| Formula | Space group | Functional | Result |
|---|---|---|---|
| WReSe₄ | No. 187 | rev-vdW-DF2 | volume of the conventional unit cell (6 atoms) 122.5 Å³; volume per atom 20.42 Å³ |
| Zn₂SnSiAs₄ | No. 121 | PET-OMAD-S (machine-learned potential) | volume of the unit cell 369.8 Å³; number of atoms in the cell 16; volume per atom 23.11 Å³ |
| TiAu₃ | No. 139 | DFT-PBE | unit cell volume 138.8 Å³; number of atoms in the cell 8 |
| Cd3HgSe4 | R3m | HSE12s | unit cell volume (hexagonal axes) 696.5 Å³; number of formula units Z 3; volume per atom 29.02 Å³ |